First-principles data

triclinic SmB6O8[B(OH)3](OH)5 in P-1 by r²SCAN+rVV10 -> electron effective mass along a direction 9° from [1−10] 3.5 m0, electron effective mass along a direction 30° from [110] 5.1 m0, electron effective mass along a direction 14° from [11−1] 8.0 m0
monoclinic SrVI4 in C2/m by r²SCAN+U+rVV10 -> electron effective mass me* along the b direction 1.1 m0, electron effective mass me* at 6° from c 4.5 m0, me* at 6° from the (100) plane normal 25 m0
orthorhombic In2S3 in Imm2 by r²SCAN+rVV10 -> electron effective mass along [100] 0.20 m0, effective electron mass in the c direction 0.22 m0, electron effective mass me* along the b direction 0.25 m0
monoclinic Mg6Se5S in C2/m by r2SCAN -> me* at 2° from the (100) plane normal 0.32 m0, electron effective mass me* along the b direction 0.32 m0, electron effective mass me* at 2° from c 0.32 m0
monoclinic BaSrMgSi2O7 in P21 by r2SCAN -> electron effective mass me* along the b direction 0.45 m0, electron effective mass at 5° from the normal to the ab plane 0.46 m0, electron effective mass at 5° from the a axis 0.51 m0
rhombohedral Tl2MgGeCl6 in R-3 by r²SCAN+rVV10 -> electron mass m* in the basal (ab) plane 0.60 m0, effective electron mass in the c direction 0.56 m0
monoclinic Li3Ca2NpS6 in C2/m by r2SCAN -> electron effective mass at 8° from the normal to the ab plane 3.1 m0, electron effective mass me* along the b direction 3.3 m0, electron effective mass at 8° from the a axis 14 m0
orthorhombic Ca2RuO4 in Pbca by r2SCAN -> effective electron mass in the c direction 2.8 m0, electron effective mass me* along the b direction 7.9 m0, electron effective mass along [100] 25 m0